| formula | symmetry | system | method | remark | result |
|---|---|---|---|---|---|
| VCl3 | R-3 | - | RPBE | it relaxed far from the starting structure | total magnetic moment per atom 0.50 μB/atom |
| Y3Rh2Ga4 | C2/m | - | DFT (r2SCAN) | - | stiffness matrix element C44 48.6 GPa; stiffness matrix element C55 42.2 GPa; stiffness matrix element C66 47.8 GPa; stiffness matrix element C15 -19.5 GPa; stiffness matrix element C25 -8.0 GPa; stiffness matrix element C35 -16.2 GPa |
| rhombohedral ordered Ge0.125Si0.875 | R3m, no. 160 | - | hybrid DFT (HSE06) | - | calculated Eg 1.08 eV |
| hexagonal ZrBe2 | P6/mmm, no. 191 | - | DFT (r2SCAN) | - | stiffness matrix element C11 246 GPa; stiffness matrix element C12 37.7 GPa; stiffness matrix element C13 82.5 GPa; stiffness matrix element C33 209 GPa; stiffness matrix element C44 124 GPa |
| trigonal Bi4Ga2S9 | P-3c1, no. 165 | - | strained cells' levels (r2SCAN, without spin-orbit coupling) | - | deformation potential E_def of the valence band 1.9 eV |
| beta-MoGe2 | I4/mmm | (100) surface, 8.2 Å film | DFT (r2SCAN) | - | mean nearest-neighbor separation 2.632 angstrom; vertical distance between the film's topmost and bottommost nuclei 6.665 angstrom; closest atom–atom distance 2.559 angstrom |
| cubic Rh2MnIn | Fm-3m, no. 225 | - | DFT (r2SCAN) | - | unscreened free-electron (Drude) plasma energy 3.64 eV; lowest-energy plasmon 13.03 eV; αs (opaque sample) 43 %; visible light transmission (VLT) through a 10 nm film 25 %; average interband ε₂ between 800 and 2500 nm 36 |
| ZnFeSnO4 | Imma | - | hybrid DFT (HSE06) | - | maximum absolute site-projected moment within Fe spheres 3.47 μB |
| CsPOS2 | Immm | - | hybrid DFT (HSE06) | - | calculated smallest direct band-gap energy Eg,dir 4.12 eV; calculated electronic band gap Eg with SOC included 4.12 eV |
| rhombohedral Rb2Sr(SeO3)2 | R-3m, no. 166 | - | DFT (r2SCAN) | - | n-type DOS effective mass 7.0 m_0; effective density of states in the conduction band at 300 K 4.6e+20 cm⁻³; gap to the next-higher conduction band 0.36 eV; hole effective mass mp* 6.0 m_0; m*_DOS,h 15 m_0; effective density of states for holes at T = 300 K 1.5e+21 cm⁻³ |
| C12H8MoN2O4Zn | P21/m | - | r2SCAN+rVV10 | - | n-type DOS effective mass 6.6 m_0; effective density of states in the conduction band at 300 K 4.2e+20 cm⁻³; gap to the next-higher conduction band 0.03 eV; hole effective mass mp* 2.1 m_0; m*_DOS,h 2.3 m_0; effective density of states for holes at T = 300 K 8.8e+19 cm⁻³ |
| monoclinic NaAgF2 | C2/m, no. 12 | (100) surface plane, film thickness 5.4 Å | DFT (LDA) | - | calculated Eg 2.15 eV |
| orthorhombic Cs3PO4 | Pnma, no. 62 | - | DFT (r2SCAN) | - | phonon free energy Fph(50 K) 58 meV per atom; phonon free energy Fph(100 K) 52 meV per atom; phonon free energy Fph(200 K) 31 meV per atom; phonon free energy Fph(298 K) 1 meV per atom; phonon free energy Fph(600 K) -128 meV per atom; phonon free energy Fph(1000 K) -353 meV per atom |
| Nb3WC4 | R-3m | (11-20) surface, 6.3 Å film | r2SCAN+SOC | doubtful: it includes the strain energy of another functional's geometry | specific surface energy 2.93 J m⁻² |
| BiMgPuO6 | P-31c | - | r2SCAN shifted to the HSE06 gap | - | calculated absorption onset relative to the band gap 0.23 eV; direct absorption edge (α = 10 μm⁻¹) 2.43 eV; direct absorption coefficient at 589 nm 0.00 per μm; ideal solar cell efficiency η (thickness L = 0.5 μm, direct absorption) 14.0 % |
| Ta4Co5As5 | I-4 | holes | r2SCAN + spin-orbit coupling | The undoped crystal's own electrons and holes change the coefficient by 10 μV/K or more up to 10¹⁹ per cm³ at 900 K, and the second set's often at heavier doping and lower temperature too. Those values, of which some even have their sign reversed, hang on the gap, and on giving electrons and holes the same relaxation time. r2SCAN usually makes a gap too narrow. HSE06 gives these bands a gap of 1.81 eV; The holes are so heavy that they may hop rather than move in bands, which the calculation assumes | thermoelectric power at 300 K and a carrier density of 1e+18 cm⁻³ 790 μV/K; thermoelectric power at 300 K and a carrier density of 1e+19 cm⁻³ 592 μV/K; thermoelectric power at 300 K and a carrier density of 1e+20 cm⁻³ 394 μV/K; thermoelectric power at 300 K and a carrier density of 1e+21 cm⁻³ 199 μV/K |